[HISS] PbV3 [Pm-3n], in the V3Pt lattice: lowest optical phonon at the zone centre (negative if imaginary) = 91.05 cm⁻¹
[LDA] tetradymite-type Sb2SeTe2 [R-3m]: lowest optical phonon at the zone centre (negative if imaginary) = 50.66 cm⁻¹
[MACE-MPA-0 (machine-learned potential)] NiBa [P63/mmc]: lowest optical phonon at the zone centre (negative if imaginary) = 38.22 cm⁻¹
[SOGGA] Sn3As2SeS5 [P1]: lowest optical phonon at the zone centre (negative if imaginary) = 33.78 cm⁻¹
[PBEsol] AlGaPAs [R3m]: lowest optical phonon at the zone centre (negative if imaginary) = 72.14 cm⁻¹
[CHGNet 0.3.0 (machine-learned potential)] Mo4W5 [P-3m1]: lowest optical phonon at the zone centre (negative if imaginary) = 61.02 cm⁻¹
[HISS] Ca4Zr3O10 [I4/mmm]: lowest optical phonon at the zone centre (negative if imaginary) = -160.1 cm⁻¹
[r2SCAN] Mg2Cd2SSe3 [P3m1]: lowest optical phonon at the zone centre (negative if imaginary) = 31.52 cm⁻¹, mean lattice thermal conductivity at 300 K = 6.699 W/(m K), lattice thermal conductivity across the c axis at 300 K = 7.821 W/(m K), lattice thermal conductivity along the c axis at 300 K = 4.454 W/(m K), mean lattice thermal conductivity at 300 K with a single isotope of each element = 6.919 W/(m K)
[HSE06] AlWS4 [Cmmm], sheared by +5.4% between the [100] and [001] axes: lowest optical phonon at the zone centre (negative if imaginary) = -214.8 cm⁻¹
[HISS] ScSbSe [I4/mmm]: lowest optical phonon at the zone centre (negative if imaginary) = -166.0 cm⁻¹
[SevenNet-0 (machine-learned potential)] Al3IrTi2 [R-3m]: lowest optical phonon at the zone centre (negative if imaginary) = 62.71 cm⁻¹
[HSE06] Ba3Ca3Bi2SbH3 [R32]: lowest optical phonon at the zone centre (negative if imaginary) = 37.89 cm⁻¹
[PBEsol] IrTa [Cmcm]: lowest optical phonon at the zone centre (negative if imaginary) = 101.0 cm⁻¹
[r2SCAN] Ca2CuO3 (dicalcium cuprate) [Immm], uniaxially strained by +1% along [001]: lowest optical phonon at the zone centre (negative if imaginary) = 163.8 cm⁻¹
[PBEsol] YCaS2 [R-3m]: lowest optical phonon at the zone centre (negative if imaginary) = 165.9 cm⁻¹, resistivity from phonons at 300 K (in the basal plane) = 17.86 μΩ cm, resistivity from phonons at 300 K (along c) = 24.40 μΩ cm, electron-phonon coupling constant λ = 0.318, electrons' mean free path at 300 K = 8.591 nm
[PET-OMat-S+D3(BJ) (machine-learned potential)] SnZrBr6 [C2/m]: lowest optical phonon at the zone centre (negative if imaginary) = 30.54 cm⁻¹